First-principles data

formula; symmetry; theory; result
ZrPdAs2; P4/nmm; r²SCAN; "4p orbital population per As atom (occupied states) 3.5; E_F-referenced center of mass of the occupied As 4p partial DOS -3.95 eV"
Y2AuSi2; P4/mbm; r²SCAN; "4d orbital population per Y atom (occupied states) 2.2; E_F-referenced center of mass of the occupied Y 4d partial DOS -2.32 eV; 5d orbital population per Au atom (occupied states) 9.5; E_F-referenced center of mass of the occupied Au 5d partial DOS -4.98 eV; 3p orbital population per Si atom (occupied states) 3.0; E_F-referenced center of mass of the occupied Si 3p partial DOS -3.04 eV"
ScAg2Zn; F-43m, #216; r²SCAN; "3d orbital population per Sc atom (occupied states) 2.1; E_F-referenced center of mass of the occupied Sc 3d partial DOS -1.78 eV; 4d orbital population per Ag atom (occupied states) 9.8; E_F-referenced center of mass of the occupied Ag 4d partial DOS -5.06 eV; 3d orbital population per Zn atom (occupied states) 10; E_F-referenced center of mass of the occupied Zn 3d partial DOS -7.45 eV"
Rb3NpPu2Se6; C2/m, #12; r2SCAN+rVV10; "5f orbital population per Pu atom (occupied states) 5.3; VBM-referenced center of mass of the occupied Pu 5f partial DOS -0.80 eV; 4p orbital population per Se atom (occupied states) 4.7; VBM-referenced center of mass of the occupied Se 4p partial DOS -2.55 eV"
ThGeI6; P-31m, #162; r2SCAN+rVV10; "6d orbital population per Th atom (occupied states) 2.3; 5f orbital population per Th atom (occupied states) 0.6; VBM-referenced center of mass of the occupied Th 5f partial DOS -1.36 eV; 4s orbital population per Ge atom (occupied states) 2.0; VBM-referenced center of mass of the occupied Ge 4s partial DOS -6.38 eV; 4p orbital population per Ge atom (occupied states) 1.8"
Ba2PdNbO6; Fm-3m; r²SCAN; "5p orbital population per Ba atom (occupied states) 5.9; E_F-referenced center of mass of the occupied Ba 5p partial DOS -11.86 eV; 4d orbital population per Pd atom (occupied states) 8.1; E_F-referenced center of mass of the occupied Pd 4d partial DOS -3.90 eV; 4d orbital population per Nb atom (occupied states) 2.6; E_F-referenced center of mass of the occupied Nb 4d partial DOS -4.94 eV"
In6Ga2Sn; C2/m, #12; r²SCAN; "5s orbital population per In atom (occupied states) 1.3; E_F-referenced center of mass of the occupied In 5s partial DOS -4.58 eV; 5p orbital population per In atom (occupied states) 1.7; E_F-referenced center of mass of the occupied In 5p partial DOS -3.68 eV; 4s orbital population per Ga atom (occupied states) 1.3; E_F-referenced center of mass of the occupied Ga 4s partial DOS -5.29 eV"
Na3Mn(CO3)(PO4); P21/m; r2SCAN+U; "3d orbital population per Mn atom (occupied states) 5.2; VBM-referenced center of mass of the occupied Mn 3d partial DOS -2.10 eV; 2p orbital population per C atom (occupied states) 1.4; VBM-referenced center of mass of the occupied C 2p partial DOS -6.89 eV; 3p orbital population per P atom (occupied states) 1.1; VBM-referenced center of mass of the occupied P 3p partial DOS -6.04 eV"